Calculated properties

tetragonal MnCsO₂ (P4₁2₁2) | r2SCAN+U | E_form -1.80 eV/atom
trigonal Ti₂Br (P3̄m1) | rev-vdW-DF2 | E_form -0.44 eV/atom
tetragonal BiYO₂Cl₂ (P4mm) | r2SCAN+rVV10 | E_form -2.51 eV/atom
tetragonal Mg₂NF (I4₁/amd) | DFT-PBE | E_form -1.78 eV/atom
orthorhombic Sn₄AuCs₃ (Imm2) | DFT-r2SCAN | E_form -0.40 eV/atom
MgCaO2 (R-3m) | DFT-PBEsol | E_form -2.87 eV/atom
tetragonal Li₂SiN₂ (P4₂/nmc) | r2SCAN+rVV10 | E_form -0.94 eV/atom
Ti2O3F (C2/m) | r2SCAN+rVV10 | E_form -3.33 eV/atom
BaScGeH (P-6m2) | PET-OMAD-S (machine-learned potential) | E_form -0.59 eV/atom
orthorhombic MnNi₂O₄ (Cmmm) | DFT-r2SCAN | E_form -1.54 eV/atom
trigonal Al₃TaB₅ (P3̄m1) | DFT-PBE | E_form -0.21 eV/atom
LaAl2Ge2 (P-3m1) | r2SCAN+rVV10 | E_form -0.55 eV/atom
tetragonal Au₂NaKH₆ (P4/m) | DFT-r2SCAN | E_form -0.15 eV/atom
cubic Os₂Sc (Fd3̄m) | DFT-r2SCAN | E_form -0.35 eV/atom
orthorhombic TiSe₂ (Pbcn) | DFT-r2SCAN | E_form -1.19 eV/atom
tetragonal CaNH (P4/nmm) | rev-vdW-DF2 | E_form -0.76 eV/atom
orthorhombic PdCs₂O₂ (Cmcm) | DFT-PBE | E_form -0.91 eV/atom
Li7N2Cl (P-3m1) | DFT-HSE06 | E_form -0.60 eV/atom
orthorhombic CoKF₄ (Cmc2₁) | r2SCAN+U | E_form -2.50 eV/atom
Ca2PI (R-3m) | PET-OMat-S (machine-learned potential) | E_form -1.47 eV/atom
rhombohedral Al₅Fe₇Y₆ (R3̄m) | DFT-r2SCAN | E_form -0.20 eV/atom
orthorhombic InLiTe₂ (I222) | r2SCAN+rVV10 | E_form -0.61 eV/atom
orthorhombic Fe₃N (C222₁) | DFT-r2SCAN | E_form -0.02 eV/atom
cubic Pd₂MgCa (Fm3̄m) | DFT-r2SCAN | E_form -0.62 eV/atom